Simulation summary

r²SCAN+rVV10 run on HfHg2F6 (C2/c, No. 15) finished: net moment m per formula unit = 0.00 Bohr magnetons
r²SCAN+rVV10 run on In2AuAgTe4 (P-42m, No. 111) finished: total magnetic moment per formula unit = 0.00 μB
DFT (r2SCAN) run on IrY2O6 (P2_1/c, No. 14) finished: total magnetic moment = 0.00 μB per formula unit
DFT (r2SCAN) run on ZnPtNi2 (I4/mmm, No. 139) finished: magnetic moment = 1.35 μB/formula unit
DFT (PBE) run on ZrOs2Si (Fm-3m, No. 225) finished: total spin moment per formula unit = 0.00 μB
HSEsol run on TaSn2VO8 (Immm, No. 71) (remark: another spin order may be lower) finished: net moment = 2.00 μB/formula unit
hybrid DFT (HSE06) run on perovskite SrTaO2N (I4/mcm) finished: total magnetic moment = 0.00 μB per formula unit
r²SCAN+U run on Mn2LiF5 (I4_1/amd, No. 141) finished: net moment = 0.00 μB/formula unit
DFT (PBEsol) run on Fe2CuSrF8 (Cmmm, No. 65) (remark: another spin order may be lower) finished: net moment = 9.0 μB/formula unit
DFT (r2SCAN) run on Zn2IrSc3 (P-3m1, No. 164) finished: total spin moment per formula unit = 0.00 μB
DFT (r2SCAN) run on Sc2SeS2 (Fddd, No. 70) finished: total magnetic moment = 0.00 μB per formula unit
DFT (r2SCAN) run on CoNiB (Fmmm) finished: net moment m per formula unit = 0.00 Bohr magnetons
r²SCAN+U run on CaCuGe2O6 (C2/c) finished: total magnetic moment per formula unit = 0.00 μB
DFT (r2SCAN) run on Cu5IrZr6 (Cmmm, No. 65) finished: total spin moment = 1.91 μB/formula unit
DFT (r2SCAN) run on MoWNb (Fmm2, No. 42) finished: net magnetic moment = 0.00 μB/formula unit
DFT (r2SCAN) run on Ga2CaN2 (P6_3/mmc, No. 194) finished: net magnetic moment = 0.00 μB per formula unit